* CaCs$_2$F$_4$ (I4/mmm): MACE-MPA-0 (machine-learned potential) volume of the unit cell 316.4 Å³, number of formula units Z 2, volume per atom 22.60 Å³
* S$_3$TaTeW (P3m1): rev-vdW-DF2 unit cell volume (Z = 1) 121.5 Å³, volume per atom 20.24 Å³
* AlCHfTa (P6$_3$mc): r²SCAN volume of the conventional unit cell 122.1 Å³, number of formula units Z 2
* CdHgSeTe (R3m): MACE-MPA-0 (machine-learned potential) cell volume (hexagonal axes) 322.9 Å³, number of formula units Z 3